Computed values

Within r2SCAN, manganese hafnium sulfide (Mn₂Hf₃S₈) [C2/m, #12] (at 600 K) is found to have a phonon thermal conductivity of 1.8 W/m·K, an isotopically pure lattice thermal conductivity of 1.8 W/m·K, a polycrystalline lattice thermal conductivity (100 nm grain size) of 1.3 W/m·K, a lattice thermal diffusivity αL of 0.94 mm²/s, a CV/V of 1.89 MJ/(m³ K) and a heat-capacity-weighted relative anharmonic linewidth (% of phonon frequency) of 6.3.
As measured, V2O5 (Pmmn) has a thermal conductivity of 4.4 W/(m K) (298 K). Within r²SCAN+rVV10, beta-vanadium pentoxide (at 300 K) is found to have a phonon thermal conductivity of 6.9 W/m·K, an isotopically pure lattice thermal conductivity of 6.9 W/m·K, a polycrystalline lattice thermal conductivity (100 nm grain size) of 5.1 W/m·K, a lattice thermal diffusivity αL of 2.6 mm²/s, a CV/V of 2.65 MJ/(m³ K) and a heat-capacity-weighted relative anharmonic linewidth (% of phonon frequency) of 2.3.
Within r2SCAN, zirconium platinum germanide (ZrPtGe) [F4̄3m, #216] (at 600 K) is found to have a phonon thermal conductivity of 6.9 W/m·K, an isotopically pure lattice thermal conductivity of 7.0 W/m·K, a polycrystalline lattice thermal conductivity (100 nm grain size) of 4.5 W/m·K, a lattice thermal diffusivity αL of 3.3 mm²/s, a CV/V of 2.09 MJ/(m³ K) and a heat-capacity-weighted relative anharmonic linewidth (% of phonon frequency) of 1.0.
Within r2SCAN, scandium titanium oxide (Sc₂Ti₂O₇) [C2/m, #12] (at 600 K) is found to have a phonon thermal conductivity of 3.6 W/m·K, an isotopically pure lattice thermal conductivity of 3.6 W/m·K, a polycrystalline lattice thermal conductivity (100 nm grain size) of 3.0 W/m·K, a lattice thermal diffusivity αL of 1.2 mm²/s, a CV/V of 2.90 MJ/(m³ K) and a heat-capacity-weighted relative anharmonic linewidth (% of phonon frequency) of 6.7.
Within r²SCAN+rVV10, IrSbS₄ [C2/m, #12] (at 600 K) is found to have a κ_lat (a axis) of 5.2 W/m·K, a LTC along the b-axis of 20 W/m·K and a κph ∥ c of 20 W/m·K.
Experiment gives CsI (Pm-3m) a thermal conductivity of 1.1 W/(m K) (300 K). Within r²SCAN+rVV10, CsCl-type CsI [Pm-3m] (at 300 K) is found to have a phonon thermal conductivity of 1.1 W/m·K, an isotopically pure lattice thermal conductivity of 1.1 W/m·K, a polycrystalline lattice thermal conductivity (100 nm grain size) of 0.88 W/m·K, a lattice thermal diffusivity αL of 1.3 mm²/s, a CV/V of 0.88 MJ/(m³ K) and a heat-capacity-weighted relative anharmonic linewidth (% of phonon frequency) of 3.8.
scandium selenide (ScSe₂) [C2/m, #12] (at 300 K) was studied in r2SCAN, where its phonon thermal conductivity equals 5.8 W/m·K, its isotopically pure lattice thermal conductivity equals 5.9 W/m·K, its polycrystalline lattice thermal conductivity (100 nm grain size) equals 3.9 W/m·K, its lattice thermal diffusivity αL equals 3.6 mm²/s, its CV/V equals 1.60 MJ/(m³ K) and its heat-capacity-weighted relative anharmonic linewidth (% of phonon frequency) equals 1.5.
manganese rhodium sulfide (MnRh₂S₄) [Fd3̄m, #227] (at 600 K) was studied in r2SCAN, where its phonon thermal conductivity equals 13 W/m·K, its isotopically pure lattice thermal conductivity equals 13 W/m·K, its polycrystalline lattice thermal conductivity (100 nm grain size) equals 6.4 W/m·K, its lattice thermal diffusivity αL equals 5.8 mm²/s, its CV/V equals 2.24 MJ/(m³ K) and its heat-capacity-weighted relative anharmonic linewidth (% of phonon frequency) equals 1.2.
Within r²SCAN+rVV10, ordered Ba₀.₅Sr₀.₅AgAs [P3̄m1, #164] (at 300 K) is found to have a κ_lat (a axis) of 3.1 W/m·K, a LTC along the b-axis of 3.1 W/m·K and a κph ∥ c of 2.1 W/m·K.
Within r2SCAN, lanthanum copper hafnium nitride (LaCuHf₂N₄) [Cmcm, #63] (at 300 K) is found to have a phonon thermal conductivity of 5.3 W/m·K, an isotopically pure lattice thermal conductivity of 5.3 W/m·K, a polycrystalline lattice thermal conductivity (100 nm grain size) of 3.8 W/m·K, a lattice thermal diffusivity αL of 2.0 mm²/s, a CV/V of 2.64 MJ/(m³ K) and a heat-capacity-weighted relative anharmonic linewidth (% of phonon frequency) of 2.5.
Within r2SCAN, gudmundite (FeSbS) (at 600 K) is found to have a κ_lat (a axis) of 8.2 W/m·K, a LTC along the b-axis of 7.2 W/m·K and a κph ∥ c of 8.3 W/m·K.
Within r2SCAN, tetragonal tantalum [P4₂/mnm, #136] (at 600 K) (remark: metallic, and in good metals electrons carry most of the heat; by r2SCAN, their part is 3.7 W/(m K) at 300 K; the lattice part leaves out scattering by electrons, so may be too high) is found to have a phonon thermal conductivity of 4.2 W/m·K, an isotopically pure lattice thermal conductivity of 4.2 W/m·K, a polycrystalline lattice thermal conductivity (100 nm grain size) of 3.2 W/m·K, a lattice thermal diffusivity αL of 1.9 mm²/s, a CV/V of 2.23 MJ/(m³ K) and a heat-capacity-weighted relative anharmonic linewidth (% of phonon frequency) of 0.82.